Simulation summary

## spinel MnRh$_2$O$_4$
HSE06 results
unit cell volume: 635.0 Å³
number of atoms in the cell: 56

## wurtzite AlN in #186
PBEsol results
unit cell volume (4 atoms): 41.81 Å³